Calculations on CaSn2Te3 in P-3m1 with DFT (r2SCAN) yield a cell volume V of 197.1 Å³ and a number of atoms in the cell of 6. Calculations on ZrHfCu in I4mm with DFT (r2SCAN) yield a cell volume V (6 atoms) of 113.3 Å³ and a volume per atom of 18.89 Å³. With DFT (PBEsol), we obtain for Pb2SSe in R-3m a cell volume V (hexagonal axes) of 323.0 Å³ and a number of formula units Z of 3. Calculations on TaCo in Cmcm with PET-OMAD-S (machine-learned potential) yield a cell volume V of 328.9 Å³ and a number of atoms in the cell of 24. Calculations on Fe3Ga3N4Cl4 in Imm2 with MACE-MPA-0 (machine-learned potential) yield a cell volume V (28 atoms) of 424.5 Å³ and a volume per atom of 15.16 Å³. With DFT (PBEsol), we obtain for IrPd3Ge4 in Pm a cell volume V of 125.5 Å³ and a number of formula units Z of 1. Calculations on Ag12Cd12Ga11CmTe36 in Cm with r2SCAN+rVV10 yield a cell volume V (144 atoms) of 4582 Å³ and a volume per atom of 31.82 Å³. Calculations on EuPaN2 in R-3m with DFT (r2SCAN) yield a cell volume V (hexagonal axes) of 193.6 Å³ and a number of atoms in the cell of 12. Calculations on Ag4Cl2IBr in I-4 with PBEsol+D3(BJ) (remark: doubtful: it relaxed to a cell whose proportions differ from the given one's by over 8%) yield a cell volume V of 441.9 Å³ and a number of atoms in the cell of 16. With DFT (r2SCAN), we obtain for Co5Ge3 in Cmmm a cell volume V of 184.6 Å³ and a number of atoms in the cell of 16. Calculations on Cd(OH)2 in Cmc21 with r2SCAN+D3 yield a cell volume V (Z = 4) of 205.4 Å³. Calculations on SnGeO4 in F-43m with DFT (PBE) yield a cell volume V of 604.8 Å³ and a number of atoms in the cell of 24.